Simulation summary

At the optB88-vdW level, RhSi (P21/c) shows a unit-cell volume of 109.3 Å³ and a number of atoms in the cell of 8.
At the r2SCAN-L level, PdOsAs (F-43m) shows a unit-cell volume (Z = 4) of 195.5 Å³.
According to r2SCAN+U, Ga2Ni5Sr7O20 (C2) has a unit-cell volume (Z = 2) of 822.1 Å³ and a volume per atom of 12.09 Å³.
At the r2SCAN meta-GGA level, Cu8Cr (I4/mmm) shows a unit-cell volume of 214.0 Å³, a number of formula units Z of 2 and a volume per atom of 11.89 Å³.